Simulation summary

Ti4RuAu (space group P4/mmm) | DFT-r2SCAN | cell volume: 96.68 Å³ | number of formula units Z: 1
Ga3Al3P5As (space group P3m1, No. 156) | RPBE | volume of the conventional unit cell (Z = 1): 264.2 Å³
RbRuP (rubidium ruthenium phosphide) (space group P4/nmm, No. 129) | vdW-DF3-opt2 | cell volume: 172.9 Å³ | number of formula units Z: 2
V4C2PS (space group P-6m2) | DFT-r2SCAN | conventional cell volume (Z = 1): 88.88 Å³
Cd2ZnSe2Te (space group I-4m2, No. 119) | DFT-r2SCAN | cell volume: 343.4 Å³ | number of atoms in the cell: 12 | volume per atom: 28.61 Å³
Co4B6O13 (space group I-43m) | DFT-HSE06 | unit cell volume: 416.8 Å³ | number of atoms in the cell: 46 | volume per atom: 9.060 Å³
CaLaBiTe (space group R3m) | PET-OMAD-S (machine-learned potential) | unit cell volume (hexagonal axes): 404.9 Å³ | number of formula units Z: 3
Ba2TaPbO6 (barium tantalum lead oxide) (space group P4/mmm, No. 123) | DFT-PBEsol | cell volume V: 152.3 Å³ | number of atoms in the cell: 10
Ga3In2S2 (gallium indium sulfide) (space group R-3m, No. 166) | DFT-r2SCAN | cell volume V (hexagonal axes): 430.7 Å³ | number of formula units Z: 3
PbSnSeTe (space group P4/mmm, No. 123) | DFT-PBEsol | unit cell volume (Z = 1): 120.4 Å³
RhCuAgZn intermetallic (space group F-43m, No. 216) | DFT-r2SCAN | unit cell volume (Z = 4): 220.2 Å³
Li2ReO3 (lithium rhenium oxide) (space group C2/m, No. 12) | DFT-r2SCAN | conventional cell volume: 209.8 Å³ | number of formula units Z: 4 | volume per atom: 8.740 Å³
Au2RuO5 (space group P21/c) | DFT-r2SCAN | unit cell volume: 383.0 Å³ | number of atoms in the cell: 32 | volume per atom: 11.97 Å³
ZnSiSb2 (space group Pna21) | PET-MAD-S 1.6 (machine-learned potential) | unit cell volume (Z = 4): 439.9 Å³
NaBeAs (sodium beryllium arsenide) (space group P63/mmc, No. 194) | DFT-HSE06 | cell volume V: 112.5 Å³ | number of formula units Z: 2 | volume per atom: 18.75 Å³
Cs2Pt3S4 (cesium platinum sulfide) (space group Fmmm, No. 69) | r2SCAN+rVV10 | volume of the unit cell: 943.6 Å³ | number of atoms in the cell: 36 | volume per atom: 26.21 Å³